| formula | space group | case | functional | remark | result |
|---|---|---|---|---|---|
| ordered Cs1.5Rb0.5KAs | P3m1 | at the lattice parameters of Cs3RbK2Sb2 | HSEsol | - | theoretical Eg^dir 0.386 eV |
| Li2Mg2(SO4)3 | Pbcn | F on O's site, site 8d at 0.06 0.45 0.64 | r2SCAN with HSE06 band edges | - | zero-phonon line energy E_ZPL for capture of an electron by the defect with charge 0 3.89 eV; relaxation energy for electron capture in charge state 0 2.16 eV; ⟨ħω⟩ (e⁻ capture, initial q = 0) 84 meV; lower bound on the Huang–Rhys factor S for electron capture in charge state 0 25.7; classical electron capture barrier ΔEb (initial charge 0) 0.34 eV; luminescence band maximum for radiative capture of an electron by the defect with charge 0 1.73 eV |
| MoInTl2F6 | Pmmn | - | r2SCAN+U | - | magnitude of the Mo spin magnetic moment with spin-orbit coupling 1.71 μ_B; spin contribution to the total magnetic moment with SOC 3.00 μB per formula unit |
| Al3Ni2Nd | P6/mmm | - | DFT (r2SCAN) | without LO-TO splitting | top zone-centre optical mode 453 cm-1 |
| GaPt4Sc2Si3 | P-4m2 | - | DFT (r2SCAN) | - | ⟨q_Bader⟩(Sc) 1.68 e; ⟨q_Bader⟩(Pt) -1.68 e; ⟨q_Bader⟩(Ga) 0.66 e; ⟨q_Bader⟩(Si) 0.90 e |
| ordered Mg0.25Cd0.75Te | P-43m | vacant Mg site (Va_Mg), at the allowed chemical potentials that minimize its formation energy | r2SCAN+rVV10 with HSE06 band edges | further charges may be stable | formation energy (EF = Eg/2) 1.25 eV |
| ordered Hf0.75Ti0.25N | R-3m | - | DFT (PBEsol) | - | mass density 12.17 g cm⁻³; decomposition energy (negative if stable) 33 meV per atom; DOS(EF) 0.32 per eV per atom |
| TaCa3O6 | R-3 | neutral Ca-on-Ta antisite (Ca_Ta) (site 2 of 2), pure-element reservoirs, 40-atom supercell | hybrid DFT (HSE06) | doubtful: it includes the strain energy of another functional's geometry | defect formation energy 12.9 eV |
| AuIr2Mg3Y3 | P-62m | - | DFT (r2SCAN) | - | density of states at the Fermi energy including spin-orbit interaction 0.56 per eV per atom |
| AgBi2TeS3 | R-3m | - | r2SCAN+rVV10 | - | unscreened Drude plasma frequency ħω_p 1.56 eV; lowest plasmon excitation energy 15.94 eV; fraction of incident sunlight absorbed by an opaque specimen 64 %; visible light transmission (VLT) through a 10 nm film 39 %; bandwidth of hyperbolic dispersion 0.00 eV; average interband ε₂ between 800 and 2500 nm 7.6 |
| AgYOTe | P4/nmm | - | DFT (r2SCAN) | - | frequency of the highest phonon mode 545 cm-1; zone-center wavenumber νLO of the highest longitudinal mode 532 cm-1; phonon band center 185 cm-1; first-moment Debye temperature 355 K; maximum phonon gap 56 cm-1; zero-point energy 34.4 meV per atom |
| W2O5 | P2/m | - | r2SCAN+U+rVV10 | - | net magnetic moment μ 0.0 Bohr magnetons per atom |
| Fe5WTa6 | Cmmm | - | DFT (r2SCAN) | - | density of states at the Fermi energy including spin-orbit interaction 0.69 per eV per atom; E_coh with spin-orbit coupling 6.35 eV per atom |
| La3CoZn | C2/m | - | DFT (r2SCAN) | - | stiffness coefficient c44 18.9 GPa; stiffness coefficient c55 13.7 GPa; stiffness coefficient c66 13.8 GPa; stiffness coefficient c15 -1.8 GPa; stiffness coefficient c25 -0.2 GPa; stiffness coefficient c35 -1.6 GPa |
| Fe2Co4AlSi | R-3m | - | DFT (r2SCAN) | - | CIELAB lightness L* 84; CIE a* -9; b* coordinate in CIELAB colour space 3; CIE 1976 a,b chroma 9 |
| Ta2Co2GaSb | I-42d | - | DFT (r2SCAN) | - | theoretical lowest direct bandgap 1.19 eV; theoretical fundamental gap including spin–orbit effects 1.14 eV |
| Pt2Ni13 (010) | P-1 | - | DFT (r2SCAN) | - | electron work function 4.5 eV |
| Pt7Sc3Si4 | C2/m | - | DFT (r2SCAN) | - | interband imaginary permittivity ε″ at 0.5 eV 43; interband imaginary permittivity ε″ at 0.75 eV 42; interband imaginary permittivity ε″ at 1 eV 32; interband imaginary permittivity ε″ at 1.25 eV 26; interband imaginary permittivity ε″ at 1.5 eV 21; interband imaginary permittivity ε″ at 2 eV 19 |
| AlBNP | Pmm2 | -2% equibiaxial strain in (010) | DFT (r2SCAN) | - | unit-cell edge length a 2.741 Å; b-axis length 3.408 Å; c lattice constant 4.675 Å; mass density 3.146 g cm⁻³; mean NN distance 1.785 Å; distance from aluminum to the closest atom in its first coordination shell 1.907 Å |
| ZnSe/Zn0.1875Mg0.8125Se heterostructure, coherently strained to (001)-oriented Zn0.625Mg0.375Se | - | - | HSE06+SOC | - | conduction band lineup (Zn0.1875Mg0.8125Se measured from ZnSe) 0.308 eV; valence band lineup (ZnSe measured from Zn0.1875Mg0.8125Se) 0.726 eV; theoretical band gap of ZnSe 2.19 eV; theoretical band gap of Zn0.1875Mg0.8125Se 3.23 eV |
| NbSbO4 | Pc | - | r2SCANh | - | εs 23 |
| Sn2CuNi | P-3m1 | - | DFT (r2SCAN) | - | 400–700 nm absorption cross section per volume of a sphere in water in the small-particle limit 14 μm²/μm³; 700–1350 nm absorption cross section per volume of a sphere in water in the small-particle limit 4.6 μm²/μm³ |
| AuK5O2Se | P4/mmm | - | DFT (PBEsol) | - | εs 9 |
| V3Co | Pm-3n | - | mBEEF | doubtful: the average over energy may be far from the value at the Fermi level itself, and can even change the other way | mean density of states in a window of roughly ±0.2 eV centred on EF 0.682 states/eV per atom |